formula & symmetry & functional & result \\
\hline
ordered Mg0.5Cd0.5Se & I-42d & PBEsol & lowest optical phonon at the zone centre (negative if imaginary) 49.03 cm⁻¹; mean electronic relative permittivity 5.895; mean linear thermal expansion coefficient at 300 K 3.581 10⁻⁶/K; mean Grüneisen parameter at 300 K 0.371; heat capacity at constant pressure at 300 K 47.12 J/(mol K); entropy at 298.15 K 76.70 J/(mol K) \\
HfTaAl2 & Cmmm & r²SCAN & lowest optical phonon at the zone centre (negative if imaginary) 75.76 cm⁻¹; mean linear thermal expansion coefficient at 300 K 7.430 10⁻⁶/K; mean Grüneisen parameter at 300 K 1.428; heat capacity at constant pressure at 300 K 93.76 J/(mol K); entropy at 298.15 K 122.36 J/(mol K) \\
BeSnSb2 & I-42d & PBEsol & lowest optical phonon at the zone centre (negative if imaginary) 54.16 cm⁻¹; mean linear thermal expansion coefficient at 300 K 5.480 10⁻⁶/K; mean Grüneisen parameter at 300 K 0.637; heat capacity at constant pressure at 300 K 89.64 J/(mol K); entropy at 298.15 K 139.40 J/(mol K) \\
AgAl3As2Te2 & P-4m2 & PET-OMAD-S (machine-learned potential) & lowest optical phonon at the zone centre (negative if imaginary) 36.05 cm⁻¹; mean linear thermal expansion coefficient at 300 K 5.621 10⁻⁶/K; mean Grüneisen parameter at 300 K 0.659; heat capacity at constant pressure at 300 K 184.16 J/(mol K); entropy at 298.15 K 280.08 J/(mol K) \\